DFT results

Within r2SCAN+rVV10 with independent particles and G0W0's gap, Na2MgSnTe4 (I-42m) is found to have a spread in the absorption edge across light polarizations of 0.17 eV, an independent-particle electronic dielectric constant of 7.10, a theoretical maximum solar cell efficiency for a film 30 nm thick of 3.4 % and an abs. coeff. (589 nm) of 0.07 per μm.
Zn2PO4F (C2/c) was studied in HSE06, where its computed band gap equals 5.5 eV.
Cu2CaF8 (I422) was studied in r2SCAN with spin–orbit coupling (remark: The undoped crystal's own electrons and holes change the coefficient by 10 μV/K or more up to 10¹⁸ per cm³ at 900 K, and the second set's often at heavier doping and lower temperature too. Those values hang on the gap, and on giving electrons and holes the same relaxation time. r2SCAN usually makes a gap too narrow. HSE06 gives these bands a gap of 3.84 eV; The holes are so heavy that they may hop rather than move in bands, which the calculation assumes), where its undoped a-axis Seebeck coefficient at 900 K equals 47 uV/K and its intrinsic c-axis thermopower at 900 K equals -979 uV/K.
Within r2SCAN+rVV10, ScCuSrTe3 (P2_1/m) is found to have a Vzz(Sr) of 1.66 ×10²¹ V/m², a strontium electric field gradient (EFG) asymmetry parameter of 0.98, a magnitude of the Sr quadrupole coupling constant of 12.3 MHz, a position of the highest-frequency peak in the strontium NQR spectrum of 1.88 MHz, a Vzz(Cu) of 1.27 ×10²¹ V/m² and a copper electric field gradient (EFG) asymmetry parameter of 0.31.
Within HSE06, the sulfur vacancy (V_S) in ScPSe3S (P-1) (remark: further charges may be stable) is found to have a (+2/0) defect level above the top of the valence band of 0.30 eV and a (+2/0) defect level below the bottom of the conduction band of 1.70 eV.
Within r2SCAN+rVV10, Ba2PdCu (R3m) is found to have a shear modulus μ of 7 GPa and a Young modulus of 18 GPa.
Within EAM (force field), TiCu5 (Cmmm) (on the lattice of TiPt5) is found to have a lowest q = 0 optical phonon frequency ν_opt (minus sign if imaginary) of 93.99 cm^-1.
FePdPt (C2/m) was studied in r²SCAN, where its V/N equals 14 Å³/atom.
Within r2SCAN+rVV10, C8H6ClNO4 (P-1) is found to have an average Bader volume of C of 9.0 Å³, an average Bader volume of H of 5.9 Å³, an average Bader volume of O of 15.8 Å³, an average Bader volume of N of 6.9 Å³ and an average Bader volume of Cl of 28.7 Å³.
Within r²SCAN, CsRe(H3PO4)(HPO4)2 (P-1) is found to have a formation energy per atom of -1.8 eV atom⁻¹.
Within PBEsol+DMFT, Ni3Fe4Mn (Pmm2) is found to have a computed band gap of 0.0 eV.
LiBC (lithium borocarbide) (P6_3/mmc) was studied in r²SCAN, where its electron DOS effective mass equals 1.3 m₀, its effective density of states for electrons at room temperature equals 3.6e+19 cm⁻³, its energy separation between the two lowest conduction bands equals 0.00 eV, its hole effective mass mh* equals 0.64 m₀, its hole density-of-states effective mass equals 2.2 m₀ and its hole effective density of states (Nv) at room temperature equals 8e+19 cm⁻³.
Within r2SCAN+U, W4AmKO12 (P4/mmm) is found to have a shortest W–O distance of 1.92 angstrom, a shortest Am–O distance of 2.71 angstrom and a shortest K–O distance of 2.74 angstrom.
The (100) surface of BaPdP (I41md) (8.7 Å film) was studied in HSE12, where its computed band gap equals 0.0 eV.
Within r²SCAN, 193Ir Mössbauer spectroscopy of Ir4MgSc5 (P4/mmm) is found to have a ⟨δ⟩ relative to Ir metal of 1.22 mm/s.
Within r2SCAN+U, CoReO4 (Cmmm) is found to have a maximum integrated spin magnetization within an atomic sphere of 2.54 Bohr magnetons.